- Co4Cr16O39 (space group Pmm2): r²SCAN+U (remark: the magnetic order is undecided) magnetic moment 26.00 μB/formula unit
- YCaNaF6 (space group P-6, #174): r2SCAN magnetic moment 0.00 μB/formula unit
- CrSnF4 (space group R3): PBE magnetic moment 4.00 μB/formula unit
- CoCa2 (space group C2/m, #12): r²SCAN+rVV10 magnetic moment 0.00 μB/formula unit